vanadium cobalt arsenide VCoAs in F-43m, no. 216
functional: r²SCAN
mean Bader basin volume (V): 10.3 Å³
mean Bader basin volume (Co): 12.5 Å³
mean Bader basin volume (As): 18.9 Å³

holmium nickel carbide HoNiC2 in Amm2, no. 38
functional: r²SCAN
mean Bader basin volume (Ho): 14.1 Å³
mean Bader basin volume (Ni): 12.2 Å³
mean Bader basin volume (C): 10.6 Å³

Y2Ir2Al3 intermetallic in C2/m, no. 12
functional: r²SCAN
mean Bader basin volume (Y): 15.7 Å³
mean Bader basin volume (Ir): 34.9 Å³
mean Bader basin volume (Al): 10.9 Å³

Y4CTeSe2 in P2/m, no. 10
functional: r²SCAN
mean Bader basin volume (Y): 15.9 Å³
mean Bader basin volume (C): 23.6 Å³
mean Bader basin volume (Te): 36.4 Å³
mean Bader basin volume (Se): 33.0 Å³

CuSe2Cl in P21/c, no. 14
functional: r²SCAN+rVV10
mean Bader basin volume (Cu): 14.1 Å³
mean Bader basin volume (Se): 26.0 Å³
mean Bader basin volume (Cl): 27.1 Å³

Li2Sm2Ge3 in Cmcm
functional: r²SCAN
mean Bader basin volume (Li): 3.4 Å³
mean Bader basin volume (Sm): 20.6 Å³
mean Bader basin volume (Ge): 30.4 Å³

cesium molybdenum oxide Cs2Mo5O16 in C2/c, no. 15
functional: r²SCAN
mean Bader basin volume (Cs): 36.5 Å³
mean Bader basin volume (Mo): 9.4 Å³
mean Bader basin volume (O): 15.3 Å³

Sr4MgFe3O12 in Im-3m
functional: r²SCAN+U
mean Bader basin volume (Sr): 15.2 Å³
mean Bader basin volume (Mg): 4.4 Å³
mean Bader basin volume (Fe): 6.4 Å³
mean Bader basin volume (O): 12.1 Å³

HfTa5Mn4 in P4/mmm
functional: r²SCAN
mean Bader basin volume (Hf): 16.1 Å³
mean Bader basin volume (Ta): 16.1 Å³
mean Bader basin volume (Mn): 13.9 Å³

NaNd2IrO6 in P21/c
functional: r²SCAN
mean Bader basin volume (Na): 6.9 Å³
mean Bader basin volume (Nd): 16.4 Å³
mean Bader basin volume (Ir): 11.1 Å³
mean Bader basin volume (O): 13.1 Å³

K2HgZnF6 in Fm-3m
functional: r²SCAN
mean Bader basin volume (K): 20.1 Å³
mean Bader basin volume (Hg): 17.2 Å³
mean Bader basin volume (Zn): 8.2 Å³
mean Bader basin volume (F): 15.1 Å³

CuAuGa4 in P4/mmm
functional: r²SCAN
mean Bader basin volume (Cu): 14.9 Å³
mean Bader basin volume (Au): 24.2 Å³
mean Bader basin volume (Ga): 16.2 Å³

PaO2Br in Cmcm, no. 63
functional: r²SCAN+rVV10
mean Bader basin volume (Pa): 16.4 Å³
mean Bader basin volume (O): 15.2 Å³
mean Bader basin volume (Br): 38.4 Å³

Ca2Ag3ZnGa4 intermetallic in P-4m2, no. 115
functional: r²SCAN
mean Bader basin volume (Ca): 14.8 Å³
mean Bader basin volume (Ag): 24.2 Å³
mean Bader basin volume (Zn): 18.2 Å³
mean Bader basin volume (Ga): 20.3 Å³

Ac2O2Se in P-3m1, no. 164
functional: r²SCAN
mean Bader basin volume (Ac): 23.5 Å³
mean Bader basin volume (O): 16.7 Å³
mean Bader basin volume (Se): 35.3 Å³

Mg3Ag4 in I4/mmm
functional: r²SCAN
mean Bader basin volume (Mg): 7.4 Å³
mean Bader basin volume (Ag): 26.4 Å³